Computed values

With DFT-HSE06, we obtain for a W_La center in RbLaW2O8 in C2/m a transition level above valence band (0/-2) of 4.13 eV, a transition level below conduction band (0/-2) of 1.07 eV, a transition level above valence band (-2/-3) of 4.86 eV and a transition level below conduction band (-2/-3) of 0.33 eV.